DFT results

MoTeSe [P6_3mc] by HSE06+D3 → unit cell volume (6 atoms) 124.4 Å³, volume per atom 20.74 Å³
WCu3 [Fm-3m] by r²SCAN → unit cell volume 200.8 Å³, number of atoms in the cell 16
TaTe2H [R3m] by optB88-vdW → unit cell volume (hexagonal axes) 255.0 Å³, number of formula units Z 3, volume per atom 21.25 Å³
CaAsO3 [P1] by r²SCAN → unit cell volume 144.5 Å³, number of atoms in the cell 10
Li2ClF [P4/mmm] by LDA → unit cell volume 48.32 Å³, number of formula units Z 1, volume per atom 12.08 Å³
ordered Au3Sn0.5Ge0.5 [Pmm2] by GGA-PBEsol → unit cell volume (8 atoms) 142.9 Å³
NaCuS [P63/mmc] by GGA-PBEsol → unit cell volume 105.0 Å³, number of atoms in the cell 6
Co2CrTaO6 [R3] by r2SCAN+U → unit cell volume (hexagonal axes, Z = 3) 315.3 Å³